DFT results

formula, space group, method, result
Sn₂HfGeN₄, No. 8, DFT-r2SCAN, unit cell volume (Z = 2) 246.1 Å³
Sr₂MnCoO₆, No. 123, PET-OMat-S (machine-learned potential), unit cell volume (Z = 1) 116.3 Å³; volume per atom 11.63 Å³
HfVF₈, No. 65, r2SCAN+rVV10, unit cell volume (20 atoms) 244.2 Å³
Mo3C2P, R32, PET-OMAD-S (machine-learned potential), unit cell volume (hexagonal axes) 208.4 Å³; number of formula units Z 3; volume per atom 11.58 Å³
La₄ScAg₅, No. 123, DFT-r2SCAN, unit cell volume (Z = 1) 260.2 Å³
Cu₂HfSn, No. 194, DFT-r2SCAN, unit cell volume (8 atoms) 132.6 Å³
HgGaAlO₄, No. 160, MACE-MPA-0 (machine-learned potential), unit cell volume (hexagonal axes) 248.2 Å³; number of atoms in the cell 21
ZrTiN₂, No. 166, DFT (LDA), unit cell volume (hexagonal axes) 125.1 Å³; number of formula units Z 3
CSnPb2, Pmn21, PET-OMat-S (machine-learned potential), unit cell volume 229.6 Å³; number of formula units Z 2
TiW, No. 227, DFT (LDA), unit cell volume 245.1 Å³; number of atoms in the cell 16; volume per atom 15.32 Å³
B2 AlPt, Pm-3m, EAM (force field), unit cell volume 30.84 Å³; number of formula units Z 1
Ag4Al4S5O3, P1, DFT-PBEsol, unit cell volume 282.7 Å³; number of formula units Z 1
LaNiO3, R-3c, DFT-r2SCAN, "unit cell volume (hexagonal axes, 30 atoms) 333.8 Å³"
ScSn2TaO6, Fm-3m, DFT (LDA), unit cell volume (Z = 4) 510.3 Å³; volume per atom 12.76 Å³
SrNi₃B, No. 74, DFT-r2SCAN, unit cell volume (Z = 4) 292.9 Å³
GaP, R-3m, r2SCAN+D3(BJ), "unit cell volume (hexagonal axes, 12 atoms) 244.3 Å³; volume per atom 20.36 Å³"